At the r2SCAN level, Ca2Rh3Au (R-3m) shows an rms Fermi velocity of 3.62 10⁵ m/s, a plasma frequency along the a axis of 3.84 eV, an intraband plasma frequency for b-axis polarisation of 3.84 eV and a c-axis plasma frequency of 1.82 eV.
At the r2SCAN level, Ta2Pd8Al (Immm) shows an imaginary dielectric function ε2 (interband only) at 3 eV of 24 and an imaginary dielectric function ε2 (interband only) at 5 eV of 8.0.